SrZn2As2 in P-3m1, element: Sr | r2SCAN | lowest phonon frequency ω_min across Γ (acoustic modes excluded) and the cell-doubling q-points from r2SCAN: 37 cm-1